Calculated properties

- Ag2Mg2SeO6 (C2/m), (010) surface, ending in AgMg over 2 O, from the bulk band edges: DFT-HSE06 CBM depth below vacuum 2.58 eV